Q: What does r2SCAN+D4 give for NbNS (Pmmn)?
A: The unit cell volume (6 atoms) is 104.6 Å³.

Task: estimate the GGA-PBEsol result for NaAlSbH (P6_3mc).
Answer: volume of the conventional unit cell (Z = 2) 175.5 Å³

Task: estimate the PET-MAD-S 1.6 (machine-learned potential) result for Be2SrAs2 (P-3m1).
Answer: cell volume V (Z = 1) 95.64 Å³

Task: estimate the GGA-PBEsol result for silver(I) nitrate (R3c).
Answer: cell volume (hexagonal axes) 384.3 Å³ and number of atoms in the cell 30

Task: estimate the HSE06+D3 result for AuTeI (P21/c).
Answer: unit cell volume 363.8 Å³, number of formula units Z 4 and volume per atom 30.32 Å³

Q: What does r²SCAN give for chalcopyrite AgInS2 (I-42d)?
A: The volume of the conventional unit cell is 393.8 Å³, the number of formula units Z is 4 and the volume per atom is 24.61 Å³.

Task: estimate the r²SCAN result for Sr3Cu2O5 (Immm).
Answer: conventional cell volume 278.8 Å³ and number of formula units Z 2

Task: estimate the r²SCAN result for Ta3Re2Ni2C3 (I4/mmm).
Answer: unit-cell volume (20 atoms) 236.2 Å³

Q: What does PET-OMat-S (machine-learned potential) give for IrPdNi2Si4 (Pm)?
A: The volume of the conventional unit cell (8 atoms) is 108.8 Å³.

Task: estimate the PET-MAD-S 1.6 (machine-learned potential) result for Ga2AlBAs4 (R3m).
Answer: unit cell volume (hexagonal axes) 490.8 Å³ and number of atoms in the cell 24

Q: What does GGA-PBEsol give for Hf2AgCu (P4mm)?
A: The unit cell volume is 70.38 Å³, the number of formula units Z is 1 and the volume per atom is 17.59 Å³.

Task: estimate the SevenNet-l3i5 (machine-learned potential) result for NaTiSe2 (R-3m).
Answer: unit cell volume (hexagonal axes) 259.3 Å³ and number of atoms in the cell 12

Q: What does r²SCAN give for Ti2RuIr2Ge2 (R3m)?
A: The unit cell volume (hexagonal axes, 21 atoms) is 322.6 Å³ and the volume per atom is 15.36 Å³.

Task: estimate the HSE result for Nb2SnC MAX phase (P63/mmc).
Answer: unit cell volume (Z = 2) 125.0 Å³

Q: What does GGA-PBEsol give for AuPd2Sn (Ama2)?
A: The conventional cell volume (Z = 4) is 263.9 Å³ and the volume per atom is 16.49 Å³.

Q: What does GGA-PBE give for Co2IrNiAs2 (P-62m)?
A: The unit cell volume (18 atoms) is 237.0 Å³.

Task: estimate the GGA-PBEsol result for Cu2FeGe3 (Cmmm).
Answer: conventional cell volume (12 atoms) 173.5 Å³

Q: What does r²SCAN give for Nb2FeCoB2 (Pmc21)?
A: The cell volume V (Z = 2) is 133.6 Å³.

Task: estimate the GGA-PBEsol result for B2 MgSc (Pm-3m).
Answer: unit cell volume (Z = 1) 45.25 Å³ and volume per atom 22.62 Å³

Q: What does r2SCAN+rVV10 give for MgV2Te3 (Cmc2_1)?
A: The unit cell volume is 571.2 Å³ and the number of atoms in the cell is 24.

Task: estimate the PBE+D3(BJ) result for Bi2ScSbS3Te3 (Cm).
Answer: unit-cell volume (20 atoms) 558.5 Å³

Task: estimate the SCAN result for TiIrCu2 (P4/mmm).
Answer: unit cell volume (4 atoms) 51.64 Å³ and volume per atom 12.91 Å³

Task: estimate the r²SCAN result for Cs3LaLu2S6 (Cm).
Answer: unit-cell volume (24 atoms) 708.8 Å³

Task: estimate the GGA-PBEsol result for ZrV2C2 (Immm).
Answer: unit-cell volume (10 atoms) 120.5 Å³